Simulation summary

monoclinic Ga$_5$TiO$_4$ (C2/m)
functional: r2SCAN meta-GGA
unit cell volume: 2314 Å³
number of formula units Z: 16

In3AlN2As2 (Cm)
functional: r2SCAN meta-GGA
unit cell volume: 343.5 Å³
number of formula units Z: 2

triclinic ordered In$_{0.25}$Ga$_{0.25}$Al$_{0.5}$N (P1)
functional: DFT (PBEsol)
unit cell volume (16 atoms): 188.9 Å³

orthorhombic ScGaS$_3$ (Cmc2$_1$)
functional: HSE06+D3
unit cell volume: 401.4 Å³
number of atoms in the cell: 20

orthorhombic ScCo$_2$In (Cmmm)
functional: r2SCAN meta-GGA
unit cell volume (Z = 2): 116.8 Å³

trigonal Pt$_2$Al$_3$ (P$\bar{3}$m1)
functional: rSCAN
unit cell volume (Z = 1): 79.61 Å³

SrRhBi2 (Cmcm)
functional: r2SCAN+rVV10
unit cell volume (16 atoms): 419.2 Å³

tetragonal ordered Ge$_{0.375}$Si$_{0.625}$ (I$\bar{4}$2m)
functional: r2SCAN+rVV10
unit cell volume (16 atoms): 335.3 Å³

1T-HfS$_2$
functional: r2SCAN+D3(BJ)
unit cell volume (3 atoms): 66.55 Å³

trigonal TiMoReTe$_6$ (P3m1)
functional: r2SCAN+rVV10
unit cell volume (Z = 1): 237.1 Å³
volume per atom: 26.34 Å³

triclinic Mn$_4$FeCr$_3$F$_{20}$ (P$\bar{1}$)
functional: r2SCAN+U
unit cell volume: 360.4 Å³
number of atoms in the cell: 28

rhombohedral RbYIn$_2$I$_6$ (R3)
functional: SevenNet-l3i5 (machine-learned potential)
remark: doubtful: it relaxed to a cell whose proportions differ from the given one's by over 8%
unit cell volume (hexagonal axes, Z = 3): 1665 Å³

cubic RhCoP (F$\bar{4}$3m)
functional: r2SCAN+rVV10
unit cell volume: 150.1 Å³
number of atoms in the cell: 12

monoclinic PtAgF$_4$ (C2/m)
functional: vdW-DF-C09
unit cell volume (Z = 2): 179.8 Å³

orthorhombic La$_2$HfSn$_2$ (Immm)
functional: DFT (PBEsol)
unit cell volume: 289.7 Å³
number of atoms in the cell: 10

cubic Ta$_4$Ge$_3$C (P$\bar{4}$3m)
functional: RPBE
unit cell volume (Z = 1): 175.0 Å³
volume per atom: 21.87 Å³

monoclinic CoScF$_6$ (P2$_1$/c)
functional: r2SCAN+U
unit cell volume: 215.5 Å³
number of atoms in the cell: 16

Cs3Na3Bi2 (R-3m)
functional: r2SCAN+rVV10
unit cell volume (hexagonal axes): 1129 Å³
number of formula units Z: 3

monoclinic Be$_2$Si$_2$Bi$_3$Sb (C2)
functional: r2SCAN meta-GGA
unit cell volume: 424.6 Å³
number of formula units Z: 2
volume per atom: 26.54 Å³

monoclinic Y$_3$Sc$_3$P$_2$As$_3$Sb (Cm)
functional: HSE06 hybrid DFT
unit cell volume: 546.0 Å³
number of formula units Z: 2

LaCoBN (P4/nmm)
functional: HSE06 hybrid DFT
unit cell volume (8 atoms): 100.8 Å³

Hf5Ru4Co (P4/mmm)
functional: r2SCAN+rVV10
unit cell volume: 164.0 Å³
number of formula units Z: 1
volume per atom: 16.40 Å³

trigonal PbSi$_3$C$_4$ (P3m1)
functional: DFT (PBEsol)
unit cell volume (8 atoms): 96.85 Å³

Hf4Mn2Fe3Co3 (P-1)
functional: r2SCAN meta-GGA
remark: doubtful
unit cell volume (Z = 1): 174.3 Å³

orthorhombic La$_2$Zn$_6$SiGe (Amm2)
functional: WC
unit cell volume: 367.5 Å³
number of formula units Z: 2
volume per atom: 18.38 Å³

RbCa4P2As (P4/mmm)
functional: HSE06 hybrid DFT
unit cell volume: 277.8 Å³
number of atoms in the cell: 8

triclinic AgCoF$_3$ (P$\bar{1}$)
functional: r2SCAN+U
unit cell volume: 138.9 Å³
number of atoms in the cell: 10
volume per atom: 13.89 Å³

vacancy-ordered double perovskite Rb$_2$TeBr$_6$
functional: PBE+D3
unit cell volume: 1253 Å³
number of atoms in the cell: 36
volume per atom: 34.81 Å³

Au6SnSb (Fm-3m)
functional: DFT (PBEsol)
unit cell volume (Z = 4): 598.9 Å³

CaAg2In (Fm-3m)
functional: r2SCAN-L
unit cell volume: 349.7 Å³
number of atoms in the cell: 16

monoclinic HgAsCl$_3$ (P2$_1$/c)
functional: r2SCAN+rVV10
unit cell volume: 570.6 Å³
number of atoms in the cell: 20
volume per atom: 28.53 Å³

tetragonal MnCo$_2$Pt$_9$ (P4/mmm)
functional: MACE-MPA-0 (machine-learned potential)
unit cell volume (Z = 1): 178.6 Å³